DFT results

At the DFT (r2SCAN) level, MgIn2Ga in P4/mmm shows an unscreened Drude plasma energy of 9.04 eV, a minimum Drude plasma frequency over polarization directions of 8.93 eV, a lowest plasmon excitation energy of 11.93 eV, a Q_LSP (−ε′/ε″) at 633 nm of 2.0, a solar absorptance at zero transmittance of 11 % and a T_lum (film thickness 10 nm) of 13 %. At the DFT (r2SCAN) level, tetragonal Pd7SnAs2 in I4/mmm shows an unscreened Drude plasma energy of 4.21 eV, a minimum Drude plasma frequency over polarization directions of 3.65 eV, a Q_LSP (−ε′/ε″) at 633 nm of 0.45, a solar absorptance at zero transmittance of 38 %, a T_lum (film thickness 10 nm) of 30 % and a spectral width of the indefinite-permittivity range of 0.00 eV. At the DFT (r2SCAN) level, tetragonal CuGa3 in P4/mmm shows an unscreened Drude plasma energy of 9.91 eV, a minimum Drude plasma frequency over polarization directions of 8.18 eV, a lowest plasmon excitation energy of 14.31 eV, a Q_LSP (−ε′/ε″) at 633 nm of 1.7, a solar absorptance at zero transmittance of 13 % and a T_lum (film thickness 10 nm) of 9 %. According to DFT (r2SCAN), orthorhombic La4Pd3Ga in Pmm2 has an unscreened Drude plasma energy of 3.00 eV, a minimum Drude plasma frequency over polarization directions of 2.07 eV, a lowest plasmon excitation energy of 10.89 eV, a Q_LSP (−ε′/ε″) at 633 nm of 0.16, a solar absorptance at zero transmittance of 43 % and a T_lum (film thickness 10 nm) of 33 %. According to DFT (r2SCAN), tetragonal NbPdGa2 in P4/mmm has an unscreened Drude plasma energy of 5.20 eV, a minimum Drude plasma frequency over polarization directions of 5.14 eV, a lowest plasmon excitation energy of 17.68 eV, a solar absorptance at zero transmittance of 42 %, a T_lum (film thickness 10 nm) of 22 % and a spectral width of the indefinite-permittivity range of 0.00 eV. According to DFT (r2SCAN), SrCaAgSn in F-43m has an unscreened Drude plasma energy of 3.79 eV, a lowest plasmon excitation energy of 10.94 eV, an interband transition threshold of 0.34 eV, a Q_LSP (−ε′/ε″) at 633 nm of 0.15, a solar absorptance at zero transmittance of 48 % and a T_lum (film thickness 10 nm) of 32 %. According to DFT (r2SCAN), rhombohedral Y2Co3Ni in R-3m has an unscreened Drude plasma energy of 2.84 eV, a minimum Drude plasma frequency over polarization directions of 2.50 eV, a lowest plasmon excitation energy of 13.87 eV, a Q_LSP (−ε′/ε″) at 633 nm of 0.09, a solar absorptance at zero transmittance of 40 % and a T_lum (film thickness 10 nm) of 22 %. At the DFT (r2SCAN) level, tetragonal Ca2Ni4Ga3Sn in P-4m2 shows an unscreened Drude plasma energy of 4.41 eV, a minimum Drude plasma frequency over polarization directions of 3.33 eV, a lowest plasmon excitation energy of 13.32 eV, a Q_LSP (−ε′/ε″) at 633 nm of 0.79, a solar absorptance at zero transmittance of 33 % and a T_lum (film thickness 10 nm) of 34 %. At the DFT (r2SCAN) level, tetragonal LaRh2AsP in P4/nmm shows an unscreened Drude plasma energy of 3.29 eV, a minimum Drude plasma frequency over polarization directions of 2.18 eV, a lowest plasmon excitation energy of 16.86 eV, a Q_LSP (−ε′/ε″) at 633 nm of 0.05, a solar absorptance at zero transmittance of 49 % and a T_lum (film thickness 10 nm) of 34 %. According to DFT (r2SCAN), tetragonal Mg3Pt12Sn in P4/mmm has an unscreened Drude plasma energy of 4.39 eV, a minimum Drude plasma frequency over polarization directions of 3.47 eV, a lowest plasmon excitation energy of 19.59 eV, a Q_LSP (−ε′/ε″) at 633 nm of 0.14, a solar absorptance at zero transmittance of 35 % and a T_lum (film thickness 10 nm) of 15 %. According to DFT (r2SCAN), Mg4NiPtIn2 in P-6m2 has an unscreened Drude plasma energy of 5.41 eV, a minimum Drude plasma frequency over polarization directions of 4.02 eV, a lowest plasmon excitation energy of 12.90 eV, a Q_LSP (−ε′/ε″) at 633 nm of 0.11, a solar absorptance at zero transmittance of 38 % and a T_lum (film thickness 10 nm) of 23 %. At the r2SCAN+rVV10 level, monoclinic Zr2TiTe6 in C2/m shows an unscreened Drude plasma energy of 2.11 eV, a minimum Drude plasma frequency over polarization directions of 1.42 eV, a lowest plasmon excitation energy of 17.23 eV, a solar absorptance at zero transmittance of 58 %, a T_lum (film thickness 10 nm) of 52 % and a spectral width of the indefinite-permittivity range of 0.02 eV. At the r2SCAN+rVV10 level, In4Bi5 in C2/m shows an unscreened Drude plasma energy of 6.77 eV, a minimum Drude plasma frequency over polarization directions of 6.08 eV, a lowest plasmon excitation energy of 12.80 eV, a Q_LSP (−ε′/ε″) at 633 nm of 2.7, a solar absorptance at zero transmittance of 11 % and a T_lum (film thickness 10 nm) of 20 %. At the DFT (r2SCAN) level, tetragonal MgAu5Al in P4/mmm shows an unscreened Drude plasma energy of 7.59 eV, a minimum Drude plasma frequency over polarization directions of 7.47 eV, a Q_LSP (−ε′/ε″) at 633 nm of 1.9, a solar absorptance at zero transmittance of 19 %, a T_lum (film thickness 10 nm) of 32 % and a spectral width of the indefinite-permittivity range of 0.00 eV. At the DFT (r2SCAN) level, orthorhombic HfCu3 in Pmmn shows an unscreened Drude plasma energy of 4.48 eV, a minimum Drude plasma frequency over polarization directions of 3.88 eV, a lowest plasmon excitation energy of 14.23 eV, a solar absorptance at zero transmittance of 42 %, a T_lum (film thickness 10 nm) of 29 % and a spectral width of the indefinite-permittivity range of 0.00 eV. According to DFT (r2SCAN), monoclinic Mg2ZrNb3N6 in C2/m has an unscreened Drude plasma energy of 3.51 eV, a minimum Drude plasma frequency over polarization directions of 2.51 eV, a lowest plasmon excitation energy of 13.91 eV, a Q_LSP (−ε′/ε″) at 633 nm of 0.32 and a solar absorptance at zero transmittance of 51 %.